Compound  Space group  Method  Result
Y2Cu2In  P4/mbm  r2SCAN meta-GGA  ΔSC 0.22 meV; relative spread of the superconducting gap 37 %; London penetration depth λL 62 nm; SC coherence length (ξ) 240 nm; phonon-enhanced Sommerfeld coefficient 16 mJ/(K² mol of formula units); N_↑(EF) + N_↓(EF) 0.85 per eV per atom
hexagonal TaBaS₃  P6₃/mmc  PBEsol+SOC  ΔSC 0.14 meV; London penetration depth λL 97 nm; SC coherence length (ξ) 460 nm; phonon-enhanced Sommerfeld coefficient 4.5 mJ/(K² mol of formula units); N_↑(EF) + N_↓(EF) 0.26 per eV per atom; unscreened plasma energy ħω_pl 2.5 eV
Sr2Cu2Zn  Immm  r2SCAN meta-GGA  ΔSC 0.025 meV; London penetration depth λL 57 nm; SC coherence length (ξ) 3500 nm; phonon-enhanced Sommerfeld coefficient 8.2 mJ/(K² mol of formula units); N_↑(EF) + N_↓(EF) 0.49 per eV per atom; unscreened plasma energy ħω_pl 4.1 eV
orthorhombic platinum digermanide  Pnnm  r2SCAN meta-GGA  ΔSC 0.079 meV; London penetration depth λL 55 nm; SC coherence length (ξ) 1100 nm; phonon-enhanced Sommerfeld coefficient 3.4 mJ/(K² mol of formula units); N_↑(EF) + N_↓(EF) 0.33 per eV per atom; unscreened plasma energy ħω_pl 4.3 eV